{"formula": "Sc2V3Cu", "sg": "R-3m", "xc": "PET-OMat-S (machine-learned potential)", "bulk modulus [GPa]": 91}